Simulation summary

Formula, Space group, Case, Functional, Result
SrPb5Te6, C2/m, at 1.5 GPa, PET-OMat-S (machine-learned potential), volume 35 Å^3/atom
WMoTeSe₃, "P3m1, trigonal", -, r²SCAN+rVV10, ∂Eg/∂p 19.9 meV/GPa; calculated change in band gap per unit volumetric strain -0.76 eV; calculated change in the smallest direct energy gap per unit volumetric strain -1.97 eV; bulk modulus −V(∂P/∂V) 38.0 GPa
Heusler Au₂TiIn, -, -, r2SCAN meta-GGA, elastic constant C11 143 GPa; elastic constant C12 128 GPa; elastic constant C44 62.6 GPa
C₁₄H₈MnN₈, "C2/c, monoclinic", -, r²SCAN+rVV10, calculated direct band gap 1.57 eV
intermetallic Fe₂NiPt, "I4/mmm, tetragonal", -, r2SCAN meta-GGA, electronic density of states N(EF) with SO coupling 0.63 per eV per atom; E_coh (SOC) 4.96 eV atom⁻¹
intermetallic Li₂Au₄AlSn, "R3̄m, rhombohedral", -, r2SCAN meta-GGA, Sn 5p PDOS per atom integrated over occupied states 3.1; occupied Sn 5p band centre relative to EF -3.63 eV
intermetallic SrAg₄Sn, "F4̄3m, cubic", -, r2SCAN meta-GGA, energy above the hull (EAH) 54 meV/atom; crystal binding energy relative to isolated atoms 2.99 eV atom⁻¹; ρ_calc 8.22 g/cm³; SOC-corrected formation energy -0.234 eV atom⁻¹
vanadium aluminum boride V₂AlB₆, "P6/mmm, hexagonal", -, r2SCAN meta-GGA, d(log moment)/d(log volume) 3.62; bulk modulus −V(∂P/∂V) 230 GPa